[r2SCAN] Ni3Zn (I4/mmm): states at the Fermi level = 0.78 per eV per atom
[HSE06] AgB2O4 (I-42d, tetragonal): calculated least direct gap = 2.02 eV
[PBEsol] ordered HgS0.25Se0.25Te0.5 (P3m1, trigonal): formation energy = -0.14 eV/atom
[r2SCAN+D3(BJ)] TiPtS4 (titanium platinum sulfide) (P-3m1, trigonal), cell parameters taken from SnPtS4: calculated band gap = 0.36 eV
[PBE0] quartz (silicon(IV) oxide) (P3221, trigonal), C_Si-B_Si (remark: the host may rearrange around B_Si–C_Si(+1)): binding energy (positive if they attract) (B_Si(0) + C_Si(+1) → B_Si–C_Si(+1)) = 0.92 eV
[r2SCAN] Ti2ZnN MAX phase: density = 5.59 g/cm³, energy above competing phases = 39 meV/atom, cohesive energy = 5.05 eV/atom, states at Fermi level = 0.47 per eV per atom
[r2SCAN] NiAs-type aluminium arsenide, point defect Co_Al, 1 out of 18: lattice constant a = 3.755 Å, lattice constant c = 5.839 Å, mean distance from the doped site to its 6 nearest neighbours = 2.536 Å, change in volume per atom = -1.402 %
[r2SCAN+rVV10] Cs2CeGdS4 (cesium cerium gadolinium sulfide) (P-3m1, trigonal): volume = 30.3 Å³/atom
[vdW-DF2] ordered IrAsTe0.5Se0.5 (P21, monoclinic) (remark: doubtful): hole mass (harmonic mean over directions) = 0.484 m_e
[r2SCAN] K2Cd2IrO6 (potassium cadmium iridium oxide) (C2/m, monoclinic): mean spins with what they induce (Ir) = 2.67 μB
[r2SCAN] NaPrTiO4 (P4/nmm): electron density of states mass = 2.4 m_e, effective density of conduction states at 300 K = 9.2e+19 per cm³, distance to the next conduction band = 0.00 eV
[r2SCAN] CaPt4Sb2 (calcium platinum antimonide) (P42/mnm, tetragonal): reflectance (450 nm) = 45 %, reflectance (550 nm) = 53 %, reflectance (633 nm) = 51 %, reflectance (650 nm) = 52 %